Computed values

compound	symmetry	system	functional	adsorption energy of the undissociated H2S molecule with the r²SCAN meta-GGA [eV]
Mn2Pd5Pb	C2/m	(001) surface	r2SCAN	-0.27